First-principles data

cubic ZnS (111)A/trigonal La2O3 (0001) stack
functional: r2SCAN+rVV10
ideal work of separation: 1.25 J/m^2
minimum interfacial distance: 2.03 Å
interfacial dipole: 1.07 eV

CeB2O4Cl [P-1]
functional: r2SCAN+U
mean on-site force constant Φ_ii of Ce: 157 N/m
mean on-site force constant Φ_ii of B: 649 N/m
mean on-site force constant Φ_ii of O: 406 N/m
mean on-site force constant Φ_ii of Cl: 57 N/m

Zr5Te6 [P-3m1]
functional: r²SCAN
shear modulus: 45 GPa
Young's modulus (Y): 113 GPa

NaSmSe2 [R-3m], electron carriers
functional: HSE
Seebeck coefficient S at T = 300 K and doping concentration 1e+18 cm⁻³: -515 μV/K
Seebeck coefficient S at T = 300 K and doping concentration 1e+19 cm⁻³: -319 μV/K
Seebeck coefficient S at T = 300 K and doping concentration 1e+20 cm⁻³: -140 μV/K
Seebeck coefficient S at T = 300 K and doping concentration 1e+21 cm⁻³: -37 μV/K

UReO6 [P21/c]
functional: r2SCAN+rVV10
crystal density: 6.88 g/cc
formation energy with respect to competing phases: 35 meV atom⁻¹
cohesive energy (E_coh): 6.36 eV per atom

NiRh6Ga5 [Immm]
functional: PBEsol+DMFT at 600 K with a fixed double counting, paramagnetic
DMFT gap in the paramagnetic phase: 0.0 eV
mass renormalisation factor within DMFT: 1.79
Sommerfeld constant per formula unit calculated within DMFT: 25.2 mJ/(mol K²)
instantaneous local moment from dynamical mean-field theory: 1.178 μ_B
long-time local moment from DMFT: 0.65 μ_B

ZrRh3B(110) slab [Pm-3m], a half layer of Rh termination above ZrRhB
functional: r²SCAN
mean of the two principal surface stresses (tension positive): 1.4 N/m

calcite-type AlBO3 [R-3c]
functional: r²SCAN
crystal density: 3.60 g/cc
formation energy with respect to competing phases: 2 meV atom⁻¹
cohesive energy (E_coh): 6.62 eV per atom